Calculated properties

Calculations on Ti4C2PSe (P-6m2) with DFT-r2SCAN yield a conventional cell volume of 104.0 Å³ and a number of atoms in the cell of 8.
Calculations on orthorhombic TiWMoCo (Imm2) with EAM (force field) yield a conventional cell volume (Z = 2) of 122.7 Å³.
Calculations on tetragonal VMoO<sub>5</sub> (I4mm) with PET-OMAD-S (machine-learned potential) yield a conventional cell volume of 228.0 Å³, a number of formula units Z of 2 and a volume per atom of 16.28 Å³.
With DFT-r2SCAN, we obtain for triclinic CaLa<sub>4</sub>ThO<sub>8</sub>(NO<sub>3</sub>)<sub>2</sub> (P-1) a conventional cell volume (Z = 2) of 701.4 Å³.
With PET-OMat-S (machine-learned potential), we obtain for hexagonal Zr<sub>6</sub>Co<sub>3</sub>RuSn<sub>6</sub> (P-6) a conventional cell volume of 313.8 Å³ and a number of formula units Z of 1.
Calculations on Ba2AsSbO6 (P4/mmm) with MACE-MPA-0 (machine-learned potential) yield a conventional cell volume of 148.4 Å³, a number of formula units Z of 1 and a volume per atom of 14.84 Å³.
Calculations on hexagonal Ba<sub>5</sub>Al<sub>5</sub>Sn (P-6m2) with DFT-r2SCAN yield a conventional cell volume (11 atoms) of 358.2 Å³.
With DFT-PBE, we obtain for Zr2Fe3Ge (P63/mmc) a conventional cell volume (Z = 2) of 178.0 Å³ and a volume per atom of 14.83 Å³.
With PET-OMat-S (machine-learned potential), we obtain for Mn3CuFe2Ge6 (C2/m) a conventional cell volume of 358.7 Å³ and a number of formula units Z of 2.
With rVV10, we obtain for triclinic SbPS (P1) a conventional cell volume of 161.6 Å³ and a number of formula units Z of 2.
Calculations on rhombohedral SrCd<sub>2</sub>Au<sub>2</sub>Al<sub>2</sub> (R-3m) with DFT-r2SCAN yield a conventional cell volume (hexagonal axes) of 470.8 Å³ and a number of formula units Z of 3.
With DFT-PBE, we obtain for cubic Na<sub>6</sub>MnCl<sub>8</sub> (Fm-3m) a conventional cell volume (Z = 4) of 1444 Å³.